Computed values

## GaMnVC in P6₃mc
MACE-MPA-0 (machine-learned potential) results
unit-cell volume: 91.11 Å³
number of formula units Z: 2

## CsCl-type RuTi
PET-OMat-S (machine-learned potential) results
conventional cell volume (2 atoms): 29.24 Å³
volume per atom: 14.62 Å³

## Hg₆Se₄TeS in C222
Stillinger-Weber (force field) results
cell volume V (24 atoms): 683.3 Å³
volume per atom: 28.47 Å³

## Ca3Si2O7 in P21/c
DFT (r2SCAN) results
unit cell volume: 642.2 Å³
number of formula units Z: 4
volume per atom: 13.38 Å³

## RhRuFeSi in F-43m
DFT (r2SCAN) results
unit-cell volume (Z = 4): 204.6 Å³

## sodium monouranate (Na₂UO₄) in C2/m
r2SCAN+rVV10 results
unit cell volume: 221.6 Å³
number of atoms in the cell: 14

## Al₂CaSe₄ in P4/nbm
DFT (r2SCAN) results
cell volume (Z = 2): 354.3 Å³

## LiCoS₂O₈ in P-4
r2SCAN+U results
volume of the unit cell: 175.2 Å³
number of formula units Z: 1
volume per atom: 14.60 Å³

## Sn2Ge3Se6 in C2
hybrid DFT (HSE06) results
cell volume: 581.2 Å³
number of atoms in the cell: 22
volume per atom: 26.42 Å³

## Sn₂Eu₅As₆ in Pbam
PBE+U results
unit cell volume: 751.4 Å³
number of atoms in the cell: 26

## Bi₂Ga₃CuSe₂ in P-4m2
PET-OMat-S (machine-learned potential) results
unit cell volume (Z = 1): 224.0 Å³

## ordered Sn₀.₂₅Si₀.₂₅Ge₀.₅ in P3m1
GFN1-xTB (tight binding) results
unit cell volume: 204.1 Å³
number of atoms in the cell: 8

## In₄Pd in P4/mcc
r2SCAN+rVV10 results
volume of the conventional unit cell (Z = 2): 229.5 Å³

## NaSbSeTe in Pmn2₁
DFT (LDA) results
remark: doubtful
unit-cell volume (8 atoms): 222.7 Å³
volume per atom: 27.83 Å³

## SnIn in P4/mmm
DFT (r2SCAN) results
unit cell volume: 53.86 Å³
number of formula units Z: 1

## HgSnF6 in R-3
DFT (r2SCAN) results
unit cell volume (hexagonal axes): 364.8 Å³
number of atoms in the cell: 24

## CuCo₃Nb₂ in R-3m
HSE12 results
unit-cell volume (hexagonal axes, Z = 3): 227.6 Å³
volume per atom: 12.65 Å³

## ZrPb₃F₁₀ in Cmcm
DFT (r2SCAN) results
volume of the unit cell (Z = 4): 808.1 Å³
volume per atom: 14.43 Å³

## CuRhAs₄ in P2/m
r2SCAN+rVV10 results
cell volume: 105.8 Å³
number of formula units Z: 1

## GaCo₂Hf in P4/mmm
PET-OMat-S (machine-learned potential) results
unit cell volume: 54.96 Å³
number of atoms in the cell: 4

## Zr₂CSi in P6₃/mmc
HSE12 results
volume of the unit cell: 127.6 Å³
number of atoms in the cell: 8

## GaFeTa₄ in P4/mcc
DFT (r2SCAN) results
unit-cell volume: 196.6 Å³
number of formula units Z: 2

## CdPdBa in P4/nmm
DFT-PBEsol results
volume of the unit cell (6 atoms): 160.1 Å³
volume per atom: 26.69 Å³

## anhydrite (CaSO4) in Cmcm
PET-OMat-S (machine-learned potential) results
unit cell volume: 317.4 Å³
number of formula units Z: 4